DFT results

crystal; symmetry; functional; result
AuHfLi; P4/nmm; DFT-r2SCAN; "intraband plasma frequency 4.64 eV; r.m.s. Fermi speed 5.05 ×10⁵ m/s; ρλ 12.2 ×10⁻¹⁶ Ω m²; lowest Drude plasma frequency 4.18 eV; maximum Drude plasma frequency 4.85 eV; resistivity scaling figure of merit ρλ for the best axis 11.3 ×10⁻¹⁶ Ω m²"
GaMnV6; Amm2; DFT-r2SCAN; "intraband plasma frequency 3.02 eV; r.m.s. Fermi speed 2.25 ×10⁵ m/s; ρλ 13.4 ×10⁻¹⁶ Ω m²; lowest Drude plasma frequency 2.75 eV; maximum Drude plasma frequency 3.40 eV; resistivity scaling figure of merit ρλ for the best axis 11.0 ×10⁻¹⁶ Ω m²"
CaRuIrP2; I-4m2; DFT-r2SCAN; "intraband plasma frequency 3.92 eV; r.m.s. Fermi speed 5.80 ×10⁵ m/s; ρλ 19.2 ×10⁻¹⁶ Ω m²; lowest Drude plasma frequency 3.62 eV; maximum Drude plasma frequency 4.47 eV; resistivity scaling figure of merit ρλ for the best axis 15.7 ×10⁻¹⁶ Ω m²"
Ca2Ni3ZnSi4; P-4m2; DFT-r2SCAN; "intraband plasma frequency 5.18 eV; r.m.s. Fermi speed 6.09 ×10⁵ m/s; ρλ 11.6 ×10⁻¹⁶ Ω m²; lowest Drude plasma frequency 4.03 eV; maximum Drude plasma frequency 5.67 eV; resistivity scaling figure of merit ρλ for the best axis 9.76 ×10⁻¹⁶ Ω m²"
Mg6ZnGa; Amm2; DFT-r2SCAN; "intraband plasma frequency 6.34 eV; r.m.s. Fermi speed 9.68 ×10⁵ m/s; ρλ 12.5 ×10⁻¹⁶ Ω m²; lowest Drude plasma frequency 6.28 eV; maximum Drude plasma frequency 6.41 eV; resistivity scaling figure of merit ρλ for the best axis 11.8 ×10⁻¹⁶ Ω m²"
Rh3MnV2; Cmmm; DFT-r2SCAN; "intraband plasma frequency 4.54 eV; r.m.s. Fermi speed 4.12 ×10⁵ m/s; ρλ 10.7 ×10⁻¹⁶ Ω m²; lowest Drude plasma frequency 3.56 eV; maximum Drude plasma frequency 5.14 eV; resistivity scaling figure of merit ρλ for the best axis 8.60 ×10⁻¹⁶ Ω m²"
YPd4Zn8; I4/mmm; DFT-r2SCAN; "intraband plasma frequency 5.48 eV; r.m.s. Fermi speed 6.55 ×10⁵ m/s; ρλ 11.5 ×10⁻¹⁶ Ω m²; lowest Drude plasma frequency 4.12 eV; maximum Drude plasma frequency 6.04 eV; resistivity scaling figure of merit ρλ for the best axis 9.76 ×10⁻¹⁶ Ω m²"
Pt5Ni6Co; Immm; DFT-r2SCAN; "intraband plasma frequency 5.45 eV; r.m.s. Fermi speed 3.48 ×10⁵ m/s; ρλ 7.60 ×10⁻¹⁶ Ω m²; lowest Drude plasma frequency 5.25 eV; maximum Drude plasma frequency 5.60 eV; resistivity scaling figure of merit ρλ for the best axis 7.42 ×10⁻¹⁶ Ω m²"
Bi3Pd12Ca; P4/mmm; DFT-r2SCAN; "intraband plasma frequency 2.40 eV; r.m.s. Fermi speed 3.65 ×10⁵ m/s; ρλ 35.0 ×10⁻¹⁶ Ω m²; lowest Drude plasma frequency 1.66 eV; maximum Drude plasma frequency 2.70 eV; resistivity scaling figure of merit ρλ for the best axis 28.2 ×10⁻¹⁶ Ω m²"
GaRuNiV; I-4m2; DFT-r2SCAN; "intraband plasma frequency 1.25 eV; r.m.s. Fermi speed 1.72 ×10⁵ m/s; ρλ 63.2 ×10⁻¹⁶ Ω m²; lowest Drude plasma frequency 0.94 eV; maximum Drude plasma frequency 1.71 eV; resistivity scaling figure of merit ρλ for the best axis 33.8 ×10⁻¹⁶ Ω m²"
Hg3Tl4O2; C2/m; r²SCAN+rVV10; "intraband plasma frequency 0.44 eV; r.m.s. Fermi speed 2.71 ×10⁵ m/s; ρλ 758 ×10⁻¹⁶ Ω m²; lowest Drude plasma frequency 0.29 eV; maximum Drude plasma frequency 0.50 eV; resistivity scaling figure of merit ρλ for the best axis 609 ×10⁻¹⁶ Ω m²"
La3AuZn3; Imm2; DFT-r2SCAN; "intraband plasma frequency 2.98 eV; r.m.s. Fermi speed 3.02 ×10⁵ m/s; ρλ 18.6 ×10⁻¹⁶ Ω m²; lowest Drude plasma frequency 2.41 eV; maximum Drude plasma frequency 3.35 eV; resistivity scaling figure of merit ρλ for the best axis 14.5 ×10⁻¹⁶ Ω m²"
Yb2Pd6In13; C2/m; DFT-r2SCAN; "intraband plasma frequency 3.86 eV; r.m.s. Fermi speed 6.07 ×10⁵ m/s; ρλ 21.1 ×10⁻¹⁶ Ω m²; lowest Drude plasma frequency 2.45 eV; maximum Drude plasma frequency 5.24 eV; resistivity scaling figure of merit ρλ for the best axis 11.9 ×10⁻¹⁶ Ω m²"
LaPtGa4; Cmcm; DFT-r2SCAN; "intraband plasma frequency 4.68 eV; r.m.s. Fermi speed 7.86 ×10⁵ m/s; ρλ 18.7 ×10⁻¹⁶ Ω m²; lowest Drude plasma frequency 3.65 eV; maximum Drude plasma frequency 5.19 eV; resistivity scaling figure of merit ρλ for the best axis 15.7 ×10⁻¹⁶ Ω m²"
NaYB12; Fm-3m; DFT-r2SCAN; "intraband plasma frequency 1.47 eV; r.m.s. Fermi speed 4.32 ×10⁵ m/s; ρλ 104 ×10⁻¹⁶ Ω m²"
La4AuAl; P21/m; DFT-r2SCAN; "intraband plasma frequency 2.41 eV; r.m.s. Fermi speed 2.55 ×10⁵ m/s; ρλ 23.3 ×10⁻¹⁶ Ω m²; lowest Drude plasma frequency 2.26 eV; maximum Drude plasma frequency 2.59 eV; resistivity scaling figure of merit ρλ for the best axis 20.3 ×10⁻¹⁶ Ω m²"
Al6GaCu; P4/mmm; DFT-r2SCAN; "intraband plasma frequency 10.07 eV; r.m.s. Fermi speed 12.7 ×10⁵ m/s; ρλ 6.53 ×10⁻¹⁶ Ω m²; lowest Drude plasma frequency 9.73 eV; maximum Drude plasma frequency 10.24 eV; resistivity scaling figure of merit ρλ for the best axis 6.35 ×10⁻¹⁶ Ω m²"
GaIr3; Imm2; DFT-r2SCAN; "intraband plasma frequency 5.14 eV; r.m.s. Fermi speed 4.24 ×10⁵ m/s; ρλ 9.23 ×10⁻¹⁶ Ω m²; lowest Drude plasma frequency 3.22 eV; maximum Drude plasma frequency 6.63 eV; resistivity scaling figure of merit ρλ for the best axis 6.16 ×10⁻¹⁶ Ω m²"
Ni5B16; Pmma; DFT-r2SCAN; "intraband plasma frequency 2.82 eV; r.m.s. Fermi speed 3.08 ×10⁵ m/s; ρλ 20.2 ×10⁻¹⁶ Ω m²; lowest Drude plasma frequency 1.99 eV; maximum Drude plasma frequency 3.61 eV; resistivity scaling figure of merit ρλ for the best axis 12.3 ×10⁻¹⁶ Ω m²"
GaNi3Nb2; P6_3/mmc; DFT-r2SCAN; "intraband plasma frequency 3.23 eV; r.m.s. Fermi speed 2.39 ×10⁵ m/s; ρλ 12.9 ×10⁻¹⁶ Ω m²; lowest Drude plasma frequency 3.13 eV; maximum Drude plasma frequency 3.42 eV; resistivity scaling figure of merit ρλ for the best axis 11.6 ×10⁻¹⁶ Ω m²"
PtSbSe; P3m1; DFT-r2SCAN; "intraband plasma frequency 5.56 eV; r.m.s. Fermi speed 7.98 ×10⁵ m/s; ρλ 14.1 ×10⁻¹⁶ Ω m²; lowest Drude plasma frequency 4.89 eV; maximum Drude plasma frequency 5.86 eV; resistivity scaling figure of merit ρλ for the best axis 12.8 ×10⁻¹⁶ Ω m²"
Pd7SnP2; I4/mmm; DFT-r2SCAN; "intraband plasma frequency 4.27 eV; r.m.s. Fermi speed 4.61 ×10⁵ m/s; ρλ 14.3 ×10⁻¹⁶ Ω m²; lowest Drude plasma frequency 3.31 eV; maximum Drude plasma frequency 4.68 eV; resistivity scaling figure of merit ρλ for the best axis 11.4 ×10⁻¹⁶ Ω m²"
LiEu4Ti3O12; P-1; DFT-r2SCAN; "intraband plasma frequency 0.40 eV; r.m.s. Fermi speed 0.28 ×10⁵ m/s; ρλ 93.9 ×10⁻¹⁶ Ω m²; lowest Drude plasma frequency 0.31 eV; maximum Drude plasma frequency 0.48 eV; resistivity scaling figure of merit ρλ for the best axis 69.8 ×10⁻¹⁶ Ω m²"
ZnCuRhMn; I-4m2; DFT-r2SCAN; "intraband plasma frequency 3.38 eV; r.m.s. Fermi speed 5.72 ×10⁵ m/s; ρλ 25.1 ×10⁻¹⁶ Ω m²; lowest Drude plasma frequency 3.22 eV; maximum Drude plasma frequency 3.46 eV; resistivity scaling figure of merit ρλ for the best axis 24.2 ×10⁻¹⁶ Ω m²"